Calculated properties

| compound | space group | functional | result |
|---|---|---|---|
| HfSi₂ (hafnium disilicide) | P6₂22 | r2SCAN meta-GGA | unit cell volume 144.1 Å³; number of atoms in the cell 9 |
| TiZrTaV | Pmm2 | MACE-MPA-0 (machine-learned potential) | unit cell volume (4 atoms) 71.38 Å³ |
| Pt₂Ru₄TaW | C2/m | PET-MAD-S 1.6 (machine-learned potential) | unit cell volume 233.5 Å³; number of formula units Z 2 |
| Ag2CdGeSe4 | P1 | PBE+D3(BJ) | unit cell volume 421.7 Å³; number of atoms in the cell 16 |
| NiOs | P4/mmm | r2SCAN meta-GGA | unit cell volume 24.64 Å³; number of atoms in the cell 2 |
| antiperovskite Mn4N | Pm-3m | DFT (PBEsol) | unit cell volume (Z = 1) 50.05 Å³ |
| Zr36Ni11BiN12 | Pmm2 | r2SCAN meta-GGA | unit cell volume (60 atoms) 984.6 Å³ |
| Al₃Zr₂ | Cmcm | PET-MAD-S 1.6 (machine-learned potential) | unit cell volume (20 atoms) 373.4 Å³; volume per atom 18.67 Å³ |
| wurtzite BP | P63mc | SOGGA11 | unit cell volume (4 atoms) 45.91 Å³ |
| CsGaSbBr7 | Cmc21 | r²SCAN+rVV10 | unit cell volume (40 atoms) 1408 Å³; volume per atom 35.20 Å³ |
| C₂SnTa₄Zn | P6̄m2 | r2SCAN meta-GGA | unit cell volume 119.6 Å³; number of atoms in the cell 8 |
| Pb₂ZrTiO₆ (PZT 50/50) | P4/mmm | SevenNet-l3i5 (machine-learned potential) | unit cell volume 137.0 Å³; number of atoms in the cell 10 |
| Ni9AuSn2 | P4/mmm | DFT (PBEsol) | unit cell volume 147.8 Å³; number of formula units Z 1; volume per atom 12.32 Å³ |
| HgGa₂Se₄ (mercury gallium selenide) | P4̄2m | DFT-LDA | unit cell volume 172.3 Å³; number of atoms in the cell 7 |
| Au₄La | I4/mmm | PET-OMAD-S (machine-learned potential) | unit cell volume 211.6 Å³; number of formula units Z 2 |
| CoMnO₃ | R3̄ | optPBE-vdW | unit cell volume (hexagonal axes) 288.3 Å³; number of atoms in the cell 30 |
| F₅OV₂ | C2 | r²SCAN+U | unit cell volume 199.0 Å³; number of atoms in the cell 16 |
| K3Ce2PaTe6 | C2/m | r²SCAN+rVV10 | unit cell volume 896.4 Å³; number of atoms in the cell 24 |
| AlB₆P₇ | R3m | GFN1-xTB (tight binding) | unit cell volume (hexagonal axes) 554.1 Å³; number of atoms in the cell 42 |
| Li3VO4 | Pmn21 | r²SCAN+U+rVV10 | unit cell volume 165.4 Å³; number of atoms in the cell 16 |
| Ge₃Si₂Sn | I4̄m2 | r2SCAN meta-GGA | unit cell volume (Z = 2) 283.7 Å³ |
| SiTe | F-43m | rev-vdW-DF2 | unit cell volume 279.0 Å³; number of atoms in the cell 8 |
| PbBr₂ (lead bromide) | P3̄m1 | r²SCAN+rVV10 | unit cell volume 105.7 Å³; number of atoms in the cell 3 |
| Hg₄N₁₂P₆S | I4̄3m | DFT (PBEsol) | unit cell volume 620.4 Å³; number of atoms in the cell 46; volume per atom 13.49 Å³ |